Calculated properties

According to r²SCAN with spin–orbit coupling, C17H8Br2O3 (C2/c) has a hole-band spin splitting of 0.00 meV, a VB spin-splitting coefficient α of 0.00 eV Å, an energy separation of the spin-split conduction bands of 0.00 meV and a spin-splitting parameter α of the conduction band of 0.00 eV Å.
According to r²SCAN with spin–orbit coupling, C14H28CdN2O12S2 (P-1) has a hole-band spin splitting of 0.00 meV, a VB spin-splitting coefficient α of 0.00 eV Å, an energy separation of the spin-split conduction bands of 0.00 meV and a spin-splitting parameter α of the conduction band of 0.00 eV Å.
At the r²SCAN with spin–orbit coupling level, C2H5O3Re (P2_1/c, no. 14) shows a hole-band spin splitting of 0.00 meV, a VB spin-splitting coefficient α of 0.00 eV Å, an energy separation of the spin-split conduction bands of 0.00 meV and a spin-splitting parameter α of the conduction band of 0.00 eV Å.
According to r²SCAN with spin–orbit coupling, Fr2KBiF6 (Fm-3m) has a hole-band spin splitting of 0.00 meV, a VB spin-splitting coefficient α of 0.00 eV Å, an energy separation of the spin-split conduction bands of 0.00 meV and a spin-splitting parameter α of the conduction band of 0.00 eV Å.
According to r²SCAN with spin–orbit coupling, CsNb4Br11 (Pmma) has a hole-band spin splitting of 0.00 meV, a VB spin-splitting coefficient α of 0.00 eV Å, an energy separation of the spin-split conduction bands of 0.00 meV and a spin-splitting parameter α of the conduction band of 0.00 eV Å.
According to r²SCAN with spin–orbit coupling, Br2 F6 Nb1 Tl3 (P-3m1, no. 164) has a hole-band spin splitting of 0.00 meV, a VB spin-splitting coefficient α of 0.00 eV Å, an energy separation of the spin-split conduction bands of 0.00 meV and a spin-splitting parameter α of the conduction band of 0.00 eV Å.
According to r²SCAN with spin–orbit coupling, Ca3 Cu2 P4 Zn2 (P-3m1, no. 164) has a hole-band spin splitting of 0.00 meV, a VB spin-splitting coefficient α of 0.00 eV Å, an energy separation of the spin-split conduction bands of 0.00 meV and a spin-splitting parameter α of the conduction band of 0.00 eV Å.
At the r²SCAN with spin–orbit coupling level, Ag2 Ge1 Hg1 S4 (Pc, no. 7) shows a hole-band spin splitting of 0.00 meV, a VB spin-splitting coefficient α of 0.07 eV Å, an energy separation of the spin-split conduction bands of 0.00 meV and a spin-splitting parameter α of the conduction band of 0.05 eV Å.